- tetragonal Fe₂CoNb₃ (No. 123): PBEsol+DMFT electronic specific-heat coefficient γ 66.60 mJ/(mol K²)
- orthorhombic SnVW₂S₈ (No. 44): PBEsol+DMFT electronic specific-heat coefficient γ 31.72 mJ/(mol K²)
- Co₃Cr, (0001)-oriented film, ca. 8 Å thick: PBEsol+DMFT electronic specific-heat coefficient γ 31.916 mJ/(mol K²)
- tetragonal PdNb₂ (No. 140): PBEsol+DMFT electronic specific-heat coefficient γ 10.371 mJ/(mol K²)